DFT results

## YRh2 in P63/mmc
r2SCAN results
V_zz at the Y nucleus: -0.19 ×10²¹ V/m²
asymmetry parameter of the electric field gradient at Y: 0.00

## Y2Ag6Al in P-3m1
r2SCAN results
V_zz at the Y nucleus: 0.71 ×10²¹ V/m²
asymmetry parameter of the electric field gradient at Y: 0.00
V_zz at the Ag nucleus: 3.42 ×10²¹ V/m²
asymmetry parameter of the electric field gradient at Ag: 0.05
V_zz at the Al nucleus: 0.12 ×10²¹ V/m²
asymmetry parameter of the electric field gradient at Al: 0.00